DFT results

ordered Sn0.25Si0.75 (space group P-3m1), under 1.5 GPa pressure; PBEsol; atomic volume: 23 Å³ per atom
Ca3CdS4 (space group P-43m); r2SCAN; total magnetic moment per atom: 0.0 μ_B/atom
wolframite-type MnMoO4 (space group P2/c), temp. 300 K; r2SCAN+U; median MFP of heat-carrying phonons: 12 nm; median v_g (heat carriers): 3.0 km/s; thermal-conductivity-weighted median phonon lifetime: 3.7 ps
Tm3B5O12 (space group Pmna), B vacancy, site 8i at 0.2 0.47 0.15; r2SCAN with HSE06 band edges; ZPL (e⁻ capture at q = -2): 4.54 eV; mean energy of the phonons coupled to electron capture by a center of charge -2: 72 meV; PL peak position for radiative electron capture by the -2 charge state: 3.49 eV
SrNb4O11 (space group P6322); r2SCAN (remark: signs depend on the cell's orientation); linear electrooptic coefficient r41 (electronic only): 0.00 pm/V
BaTaO3 (space group Pm-3m); r2SCAN; ⟨ε_2^inter⟩ (800–2500 nm): 0.22
LaIrSi3 (space group I4mm); HSE06; theoretical band gap E_g: 0.0 eV [experiment: band gap 0 eV (a metal, no gap)]
Rh3Sb2As2 (space group P21/c); r2SCAN; real part of the dielectric function at 633 nm: 5.3; imaginary permittivity ε″ at 633 nm: 21
Ba2HfSe4 (space group P21/m); r2SCAN+rVV10 shifted to the HSE06 gap; refractive index (589 nm, 6° from c): 2.46; n_b(589 nm): 2.46; principal refractive index at 589 nm (axis close to the bc-plane normal): 2.48
Ca2OSe (space group Pmmm); HSEsol; theoretical band gap E_g: 2.8 eV
BaCa4Cu2N4(100) surface (space group P4/ncc), outermost layer a half-occupied layer of Ba, subsurface CaN, from the bulk band edges; r2SCAN; surface EA: 1.5 eV
Ga4SiGeS2 (space group I-4); vdW-DF2; E_mix (ref. Ga2GeS and Ga2SiS, both I-42d): 2.182 meV atom⁻¹
K4P21I (space group Cmcm); r2SCAN+rVV10; Pugh ratio (K/G): 1.66; P-wave velocity V_P: 4.13 km/s; shear-wave speed c_s: 2.38 km/s; mean acoustic wave velocity: 2.65 km/s; Debye temp.: 266 K; glass limit of κ_lat: 0.56 W m-1 K-1
Y4FeGe8 (space group Pmm2); r2SCAN; crystallographic density D_x: 6.18 g/cm^3; E_hull (compound itself excluded from the hull): 38 meV atom⁻¹; crystal binding energy relative to isolated atoms: 4.62 eV/atom; density of states at the Fermi energy: 0.38 per eV per atom
ordered Ba0.2Sr0.8In (space group P4/mmm); r2SCAN; ΔE_f: -0.5 eV/atom
LaYMn2Os2P4 (space group C222); MACE-MPA-0 (machine-learned potential); Hill shear modulus: 55.41 GPa; isotropic Young's modulus in the Voigt–Reuss–Hill (VRH) scheme: 143.2 GPa; Poisson's ratio from the Hill-averaged bulk and shear moduli: 0.292; longitudinal wave speed c_L in a polycrystal: 4.634 km/s; transverse elastic wave velocity in the polycrystal: 2.510 km/s; elastic Debye temperature θ_D: 331.7 K